## Rh<sub>4</sub>AlSi<sub>3</sub> [R3]
DFT-r2SCAN results
plasma energy (a): 3.0 eV
plasma energy (c): 3.2 eV

## PrRh3C [Pm-3m]
DFT-r2SCAN results
formation energy: -0.40 eV per atom